First-principles data

According to r2SCAN with spin–orbit coupling, Fe2Pd2Pt (Immm, orthorhombic) has a magnetic anisotropy energy density of 1.09 MJ/m³, a magneto-crystalline anisotropy energy E_MCA of 0.24 meV per magnetic atom, a magnetic hardness parameter κ of 0.94, a theoretical maximum energy product of 306 kJ/m³ and a μ₀M_spin of 1.24 T.
According to HSE06+D3, zinc-blende BeS (F-43m) has a total magnetic moment per atom of 0.00 Bohr magnetons per atom.
According to DFT-r2SCAN, Na3SiO3(OH)·H2O (P21/c) has a high-frequency dielectric constant of 2.33, a phonon contribution to the static permittivity of 3.38, an optical refractive index of 1.53, a refractive index anisotropy (Δn) of 0.036, a sub-bandgap reflectance of 0.043 and an electronic polarizability of 9.11 Å³ per formula unit.
According to DFT-r2SCAN, MnFePt3 (C2/c, monoclinic) has a volume of 14.6 Å3/atom.
At the r2SCAN+U shifted to the HSE06 gap level, RaNi4O8 (R-3m, rhombohedral) shows an ordinary-ray index of refraction at a wavelength of 589 nm of 2.91 and a refractive index along the c axis at 589 nm of 2.28.
According to r2SCAN+rVV10, the (100) facet of MgMnSe2 (P-4m2, tetragonal) (outermost layer MgSe, subsurface MnSe, from the bulk band edges) has an E_vac − E_CBM of 3.30 eV.
At the DD-RSH-CAM with spin-orbit coupling level, Sr3Nb6O11 (P-3m1, trigonal) shows a computed band gap of 1.68 eV.
According to r2SCAN with HSE06 band edges, Al on Mg's site in magnesite (MgCO3) (R-3c) (remark: further charges may be stable) has a no. of unpaired electrons for defect charge +1 of 0.00 and a no. of unpaired electrons for defect charge 0 of 1.
At the r2SCAN+rVV10 level, C10H21ClCuN3Si (P-1, triclinic) shows an electric field gradient V_zz at Cl of 10.7 ×10²¹ V/m², an EFG asymmetry parameter η at the Cl site of 0.07, a magnitude of e²qQ/h at the Cl site of 21.2 MHz and a maximum chlorine nuclear quadrupole resonance (NQR) frequency of 10.6 MHz.
At the r2SCAN with HSE06 band edges level, Ge on B's site in KBH4 (P42/nmc) shows an ε(+1/0) − E_v of 5.12 eV, an E_c − ε(+1/0) of 2.28 eV, an ε(0/-1) − E_v of 5.17 eV and an E_c − ε(0/-1) of 2.23 eV.
At the DFT-PBEsol level, Fe5CoMn6 (Immm) (remark: doubtful) shows a volume of 10.3 Å3/atom.
At the DFT-r2SCAN level, Sr2MgPt3Al4 (P-4m2) shows a first-neighbor distance r(Pt–Al) of 2.55 Å, a first-neighbor distance r(Mg–Al) of 2.67 Å and a first-neighbor distance r(Sr–Al) of 3.30 Å.
According to r2SCAN+rVV10, Cu3Sn(100) [Pmmn] on a ZrO2(100) [P4_2/nmc] substrate (remark: this method failed a lab check: work of separation) has a work of interfacial separation of 0.85 J m-2.
According to DFT-r2SCAN, Li3CaZn8 (P3m1, trigonal) has a CIELAB lightness of 87, a redness (a*) of 0.00, a b* coordinate in CIELAB colour space of 0.00 and a chroma (C*_ab) of 0.00.
According to DFT-r2SCAN, Sr7Ga2Te8 (R-3m, rhombohedral) has a shear modulus G of 14 GPa and an E of 37 GPa.
At the DFT-r2SCAN level, Zr5B6 (Cmmm, orthorhombic) shows a crystal density of 6.22 g cm⁻³.
According to DFT-r2SCAN, TaIrZn2 (Pmmn, orthorhombic) has a bare intraband plasma frequency ħω_p of 3.50 eV, a lowest principal unscreened plasma frequency of 3.18 eV, an energy of the lowest plasmon mode of 15.13 eV, an α_s (opaque sample) of 48 %, a fraction of daylight transmitted by a 10-nm-thick film of 22 % and a width of the photon-energy range with hyperbolic dispersion of 0.00 eV.
At the DFT-r2SCAN level, La3Ni2In7 (Cmmm, orthorhombic) shows a La-5d N(E_F) per eV per La atom of 0.79, a La-4f N(E_F) per eV per La atom of 0.080, a Ni-3d N(E_F) per eV per Ni atom of 0.55, an In-5s N(E_F) per eV per In atom of 0.037 and an In-5p N(E_F) per eV per In atom of 0.38.
At the r2SCAN+rVV10 level, C18H15N5O (P-1) shows an enthalpy of formation of -0.05 eV atom⁻¹.
According to DFT-HSE06, Na5SnP3 (P2_1/c, monoclinic) has a computed minimum vertical gap between the valence and conduction bands of 1.75 eV, a crystal density of 2.65 g cm⁻³ and an E_hull (compound itself excluded from the hull) of -16 meV per atom.
According to DFT-PBEsol, BeCd3O4 (I-42m) has a softest optical mode frequency at q = 0 (negative if unstable) of 79.20 1/cm.
According to r2SCAN+rVV10, HgGa4Sb4Te (R3m, rhombohedral) (at 300 kelvin) has a third-order force as a percentage of the second-order force for classical thermal displacements of 18, a percentage contribution of four-phonon processes to the scattering of heat-carrying phonons of 25 and a percentage of lattice thermal conductivity from wave-like tunnelling of 3.
According to DFT-r2SCAN, LaNiPdSnAs (P4/nmm) has a computed band gap with SOC of 0.00 eV.
According to r2SCAN+U, Cs9Fe2O8 (C2/c, monoclinic) has a volume of 25.5 Å3/atom.